{"compound": "AsScTe", "space_group": "P4/nmm, tetragonal", "method": "r2SCANh", "magnetic moment per formula unit [μB]": 0.00}